{"formula": "rhombohedral perovskite potassium metaniobate", "xc": "BLYP", "unit cell volume (hexagonal axes) [Å³]": 207.7, "number of atoms in the cell": 15, "volume per atom [Å³]": 13.85}
{"formula": "hexagonal RaNiO3", "sg": "P6_3/mmc", "xc": "HSE", "unit cell volume (Z = 2) [Å³]": 139.2}
{"formula": "hexagonal Pt2In", "sg": "P6_3/mmc", "xc": "PET-OMat-S (machine-learned potential)", "unit cell volume (Z = 2) [Å³]": 104.0, "volume per atom [Å³]": 17.33}
{"formula": "tetragonal Pd8Si", "sg": "I4/mmm", "xc": "r²SCAN+rVV10", "unit cell volume (Z = 2) [Å³]": 258.3}